Within r²SCAN+rVV10 and r²SCAN, barium strontium telluride (Ba5SrTe6) (C2/m) is found to have a Fröhlich polaron coupling constant for holes of 2.03, a h⁺ polaron binding energy of 37 meV, a h⁺ polaron eff. mass of 0.95 mₑ and an averaged LO-phonon energy ELO of 18 meV.